Calculations on V(110) on Sr-ended SrZrO3(101) (orthorhombic perovskite structure) with r²SCAN+rVV10 yield a spacing of 2.35 Å.

Calculations on an Al (001) coating on 4H-type SiC (10−10) with r²SCAN+rVV10 yield a spacing of 1.72 Å.